1. C$_{12}$H$_{15}$N$_5$O$_3$ [P$\bar{1}$, no. 2]: r2SCAN+rVV10 mean Bader charge (C) 0.67 e, mean Bader charge (H) 0.13 e, mean Bader charge (O) -1.24 e, mean Bader charge (N) -1.26 e
2. Sc6CrS8 [I4/mmm]: DFT (r2SCAN) elastic constant (C11) 175 GPa, elastic constant (C12) 82.8 GPa, elastic constant (C13) 31.7 GPa, elastic constant (C33) 203 GPa, elastic constant (C44) 44.0 GPa, elastic constant (C66) 92.2 GPa
3. RuSe$_2$ [C2/m, no. 12], ultrathin sheet, 1-layer slab: r2SCAN+D3(BJ) surface ionization energy 5.1 eV
4. MgLuCu$_2$ [Cmcm, no. 63]: MACE-MPA-0 (machine-learned potential) shear modulus (Hill average) 24.54 GPa, Young's modulus (Hill average) 64.98 GPa, energy relative to the Fm-3m structure 56.95 meV/atom, Poisson's ratio (Hill average) 0.324, longitudinal speed of sound in a polycrystal 3.630 km/s, transverse speed of sound in a polycrystal 1.852 km/s
5. BiTe4I [P3m1], temperature: 600, bands: hse06, carriers: holes, doping: 19: perturbation theory (r2SCAN) electronic permittivity, as AMSET was given it 16.7
6. PdPtAl [Pnma]: DFT (r2SCAN) elastic constant (C11) 317 GPa, elastic constant (C12) 157 GPa, elastic constant (C13) 134 GPa, elastic constant (C22) 284 GPa, elastic constant (C23) 171 GPa, elastic constant (C33) 286 GPa
7. Li$_3$Au$_3$H$_4$F$_2$ [Cm, no. 8]: vdW-DF2 formation energy -1.0 eV/atom
8. PtIr$_2$ [P$\bar{3}$m1, no. 164]: DFT (r2SCAN) density of states within about 0.2 eV of the Fermi level 1.137 states/eV per atom, mean Fermi velocity 4.980 10⁵ m/s, shear modulus (Hill average) 162.0 GPa, Young's modulus (Hill average) 418.8 GPa, elastic constant C11 575.4 GPa, elastic constant C12 239.3 GPa
9. MgTiRhAl [F-43m]: hybrid DFT (HSE06) calculated smallest direct gap 1.858 eV
10. Rb$_2$UPu$_2$S$_6$ [C2/m, no. 12]: r2SCAN+rVV10 formation energy -1.9 eV/atom
11. zircon-type HfSiO$_4$, Ti incorporated on the Hf sublattice next to P incorporated on the Si sublattice: DFT (r2SCAN) metastable transition level above valence band (-3/-4) 6.07 eV
12. ThSe2 [Pnma]: r2SCAN+rVV10 highest phonon frequency 231 cm-1, highest longitudinal phonon frequency at gamma 231 cm-1, mean phonon frequency 125 cm-1, Debye temperature of the mean phonon frequency 240 K, widest phonon gap 0 cm-1, zero point energy 23.3 meV/atom
13. NdCrOS$_2$ [C2/m, no. 12]: DFT (r2SCAN) mean Bader charge (Nd) 2.09 e, mean Bader charge (Cr) 1.49 e, mean Bader charge (O) -1.34 e, mean Bader charge (S) -1.12 e
14. a-Si$_{0.95}$Sr$_{0.05}$O$_{1.95}$: r2SCAN+rVV10 (remark: a learned potential made the glass) density 2.408 g/cm³, Young's modulus 70.958 GPa, mean coordination of the cations 4.098, mean bond length 1.692 Å, formation energy -2.979 eV/atom
15. orthorhombic TlBr, electrons as charge carriers: r2SCAN + spin-orbit coupling highest power factor over relaxation time (300 K) 7.8 ×10¹⁰ W/(m K² s), highest power factor over relaxation time (600 K) 23 ×10¹⁰ W/(m K² s), highest power factor over relaxation time (900 K) 41 ×10¹⁰ W/(m K² s)
16. C$_{16}$H$_{12}$CdN$_2$O$_8$ [P2/c, no. 13]: r2SCAN+rVV10 electron mass within layers 16 m_e, electron density of states mass 8.8 m_e, effective density of conduction states at 300 K 6.6e+20 per cm³, distance to the next conduction band 0.00 eV, hole mass 19 m_e, hole mass within layers 14 m_e
17. VCrFeSi [F$\bar{4}$3m, no. 216]: DFT (r2SCAN) colour CIELAB (L*) 82, colour CIELAB (a*) -3, colour CIELAB (b*) -1, colour CIELAB (C*) 3
18. Al2CTe [Pna21]: DFT (r2SCAN) density 4.30 g/cm³, energy above competing phases 68 meV/atom, cohesive energy 4.56 eV/atom
19. Al$_x$Ga$_{1-x}$P (x = 0.4375)/Al$_x$Ga$_{1-x}$P (x = 0.3125) interface, (001) orientation, at the in-plane lattice constant of AlP: HSE06 + spin-orbit coupling electron barrier from the first layer into the second 0.0637 eV, hole barrier from the first layer into the second -0.0742 eV, calculated first layer's gap 2.21 eV, calculated second layer's gap 2.19 eV
20. InGaZnO4 [P2/m], Al on Ga's site next to a vacancy of O, an ordered alloy: DFT (r2SCAN) binding energy (positive if they attract) (Al_Ga(0) + v_O(+2) → Al_Ga–v_O(+2)) 0.08 eV, binding energy (positive if they attract) (Al_Ga(0) + v_O(0) → Al_Ga–v_O(0)) 0.08 eV
21. NaAs [P2$_1$/c, no. 14]: DFT (r2SCAN) electron Frohlich coupling 0.628, electron polaron binding 13 meV, electron polaron mass 0.37 m_e, hole Frohlich coupling 1.40, hole polaron binding 28 meV, hole polaron mass 2.0 m_e
22. Ag$_2$Al$_2$TeSe$_3$ [C2, no. 5], F incorporated on the Te sublattice: r2SCAN+rVV10 with HSE06 band edges emission width at 300 K (electron capture at charge 0) 0.34 eV
23. W(111) [Pm$\bar{3}$n]/Ba$_2$NF(0001) [R$\bar{3}$m] interface: r2SCAN+rVV10 (remark: this method failed a lab check: work of separation) work of separation 1.48 J/m²
24. La$_2$Ni$_3$AgAs$_4$ [P$\bar{4}$m2, no. 115]: DFT (r2SCAN) absorption of a small sphere in water (400 to 700 nm) 16 μm²/μm³, absorption of a small sphere in water (700 to 1350 nm) 7.4 μm²/μm³